Computed values

When a K vacancy (VK) in K₆Si₂O₇ (P2₁/c) (4e (0.47, 0.15, 0.09), under optimal growth conditions for forming this defect) is calculated with r2SCAN with HSE06 band edges (remark: further charges may be stable), the formation energy (EF = Eg/2) is -0.12 eV. When Cu2HfRuS5 (Pmn21) is calculated with r2SCAN+rVV10, the enthalpy of formation is -0.86 eV atom⁻¹. We ran HSE06+SOC on Hg₂ZnSe₃ (Cc) and found that its Seebeck coefficient along the maximum-conductivity direction at zero doping and T = 300 K is -648 uV/K, its Seebeck coefficient along the maximum-conductivity direction at zero doping and T = 600 K is -319 uV/K, its Seebeck coefficient along the maximum-conductivity direction at zero doping and T = 900 K is -210 uV/K, its zero-doping Seebeck coefficient at 300 K in the second most conductive principal direction is -672 uV/K, its zero-doping Seebeck coefficient at 600 K in the second most conductive principal direction is -328 uV/K and its zero-doping Seebeck coefficient at 900 K in the second most conductive principal direction is -218 uV/K. We ran r2SCAN on barium orthotellurate (Ba₃TeO₆) (R3̄) and found that its electric field gradient (EFG) Vzz at tellurium nuclei is -0.24 ×10²¹ V/m², its EFG asymmetry parameter η at the Te site is 0.00, its electric field gradient (EFG) Vzz at oxygen nuclei is 9.63 ×10²¹ V/m², its EFG asymmetry parameter η at the O site is 0.18, its magnitude of e²qQ/h at the O site is 5.96 MHz and its highest O NQR frequency is 1.78 MHz.